Simulation summary

Calculations on Rb2NiCl6 (P6_3mc, no. 186) with r2SCAN+rVV10 yield a net moment of 0.00 μB/formula unit. With DFT-r2SCAN, we obtain for Cs2IrOCl5 (I4mm, no. 107) a net magnetic moment of 0.00 μB per formula unit. Calculations on PtP3 (Im-3, no. 204) with DFT-r2SCAN yield a net magnetic moment per formula unit of 0.00 μB. Calculations on LiMgHg (I4mm, no. 107) with DFT-r2SCAN yield a magnetic moment per formula unit of 0.00 μB.